First-principles data

When ordered Mg0.5Zn0.5S (P-4m2) is calculated with r2SCAN with HSE06 band edges, the Fermi-level limit for hole doping measured upward from the top of the valence band is 0.17 eV and the n-type doping limit below the CBM is 0.00 eV.